Computed values

* C₁₀H₁₀N₂NiS₈ (P2₁/c, no. 14): r²SCAN+rVV10 volume 13.1 Å³ per atom
* Ge5Te4S (Imm2): r²SCAN+rVV10 energy above hull 73 meV/atom, cohesive energy 3.38 eV/atom, density 5.82 g/cm³, formation energy with spin-orbit coupling -0.036 eV/atom